Calculations on In₄Cu₃AgTe₈ (space group P1, triclinic) with HSE06 with spin-orbit coupling where it matters, at 300 K yield a HSE06 hole DOS mass of 0.54 m_0.
Calculations on ZrSe₃ (space group P2₁/m, monoclinic) with HSE06 yield a HSE06 hole DOS mass of 0.90 m_0, a hole Fermi surface complexity factor (HSE06) of 2.2, a hole mass mh along the lowest-mass direction with the HSE06 hybrid functional of 0.21 m_0, a HSE06 hole effective mass along the heaviest direction of 2.48 m_0, a smallest HSE06 direct gap between the top two valence bands near the band edge of 0.23 eV and an assured valence-band Fermi surface complexity factor Nv*K* from HSE06 of 2.2.
Calculations on zinc-blende GaAs (space group F-43m) with HSE06 with spin-orbit coupling where it matters, at 300 K yield a HSE06 hole DOS mass of 0.59 m_0.